{"formula": "NaBiO2", "sg": "C2/c", "xc": "G0W0 from r²SCAN (with r²SCAN's spin-orbit coupling added)", "minimum vertical band gap from one-shot GW with spin-orbit coupling [eV]": 2.52, "theoretical energy difference between the lowest direct and fundamental quasiparticle gaps (G₀W₀ including spin–orbit coupling) [eV]": 0.00}
{"formula": "potassium iodate (KIO3)", "sg": "R3c", "xc": "G0W0 from r²SCAN (with r²SCAN's spin-orbit coupling added)", "minimum vertical band gap from one-shot GW with spin-orbit coupling [eV]": 5.04, "theoretical energy difference between the lowest direct and fundamental quasiparticle gaps (G₀W₀ including spin–orbit coupling) [eV]": 0.00}
{"formula": "cubic bismuth fluoride", "xc": "G0W0 from r²SCAN (with r²SCAN's spin-orbit coupling added)", "minimum vertical band gap from one-shot GW with spin-orbit coupling [eV]": 5.69, "theoretical energy difference between the lowest direct and fundamental quasiparticle gaps (G₀W₀ including spin–orbit coupling) [eV]": 0.08}
{"formula": "Cs2LiScI6 (cesium lithium scandium iodide)", "sg": "Fm-3m", "xc": "G0W0 from r²SCAN (with r²SCAN's spin-orbit coupling added)", "minimum vertical band gap from one-shot GW with spin-orbit coupling [eV]": 4.18, "theoretical energy difference between the lowest direct and fundamental quasiparticle gaps (G₀W₀ including spin–orbit coupling) [eV]": 0.00}